Computed values

compound; space group; theory; remark; net magnetic moment [μB per formula unit]
Mg₁₆W₇MoO₄₀; #42; r²SCANh; -; 0.00
Ni₂Pt₆Ga; #136; DFT-r2SCAN; -; 2.4
MoReOsC; #156; DFT-r2SCAN; -; 0.00
TlSr₂La₄Hf₁₀Se₆S₂₀; #12; DFT-r2SCAN; -; 0.00
NaLiPt4Al8; R-3m; DFT-r2SCAN; -; 0.00
Ni₄Pd₂In₂N; #123; DFT-r2SCAN; -; 0.00
GdC₆; #191; DFT-r2SCAN; -; 0.00
anti-K2NiF4-type Ba₄Bi₂O; -; DFT-r2SCAN; -; 0.00
Cr₆Mn₁₆Ge₆Si; #225; DFT-PBE; another spin order may be lower; 13.25
Cu2CoSe3; P-6m2; DFT-PBE; another spin order may be lower; 1.91
Cs₂PtIrO₄; #38; DFT-r2SCAN; -; 0.00
CoNi8; I4/mmm; WC; -; 6.71
Na6MnCl8; Fm-3m; DFT (LDA); other calculations of this phase find no net moment; 5.00
RaPdI6; R-3; r²SCAN+rVV10; -; 0.00
D03 Fe3Ga; Fm-3m; DFT-PBE; -; 5.92
Zr₂TiCu₃; #166; DFT-r2SCAN; the magnetic order is undecided; 0.64
Fe₄Co; #69; optB88-vdW; -; 10.9
Ta₂Pd₃; #139; DFT-r2SCAN; -; 0.00
HfTiO₂; #44; r²SCAN+U; -; 0.00
Y₂FeC₂; #12; DFT-r2SCAN; -; 0.00
AgCrP₂S₆; #163; DFT-r2SCAN; the magnetic order is undecided; 0.00
MnNbMo₆S₁₆; #187; DFT-r2SCAN; the magnetic order is undecided; 0.82
CoC2N2S2; C2/m; DFT (LDA); other calculations of this phase find no net moment; 1.12
monoclinic Ag₂CO₃; -; DFT-r2SCAN; -; 0.00